Computed values

compound; symmetry; case; functional; remark; result
melt-quenched amorphous germanium-arsenic-tellurium (34 at.% Ge, 26 at.% As and 40 at.% Te); -; -; r2SCAN+rVV10; a learned potential made the glass; "S_vib at T = 300 K 5.16 k_B per atom; zero-point energy 23.9 meV atom⁻¹"
Sr6Ga2N; P21/c; -; r2SCAN; -; "distance to the convex hull 14 meV atom⁻¹; cohesive energy (E_coh) 2.80 eV per atom; DOS at the Fermi level 0.17 per eV per atom; bare Sommerfeld coefficient 3.60 mJ/(mol K²); density 3.68 g cm⁻³"
monoclinic MnTe3; P2_1/c; -; r2SCAN+rVV10; -; "distance to the convex hull 56 meV atom⁻¹; cohesive energy (E_coh) 2.99 eV per atom; DOS at the Fermi level 0.27 per eV per atom; bare Sommerfeld coefficient 2.56 mJ/(mol K²); density 6.18 g cm⁻³; E_form (SOC) -0.251 eV per atom"
BaRh2Ge2; I4/mmm; on the lattice of BaAg2Ge2; PBEsol+DMFT; -; γel 11.285 mJ/(mol K²)
tetragonal SmAsO4; I4_1/a; -; r2SCAN, quasi-harmonic to first order, at constant pressure, with the electrons' part, if any; -; heat capacity at constant pressure at 300 K (r2SCAN) 111.0 J/(mol K)
orthorhombic Sc11Ag4Zn9; Cmmm; -; r2SCAN; -; "distance to the convex hull 59 meV atom⁻¹; cohesive energy (E_coh) 3.20 eV per atom; DOS at the Fermi level 0.72 per eV per atom; bare Sommerfeld coefficient 40.6 mJ/(mol K²); density 5.55 g cm⁻³"
La3RhCu2In3; P-62m; -; r2SCAN; -; "distance to the convex hull 42 meV atom⁻¹; cohesive energy (E_coh) 4.13 eV per atom; DOS at the Fermi level 0.81 per eV per atom; bare Sommerfeld coefficient 17.28 mJ/(mol K²); density 7.78 g cm⁻³"
Fe3As; Pm-3m; -; PBEsol+DMFT; -; γel 112.92 mJ/(mol K²)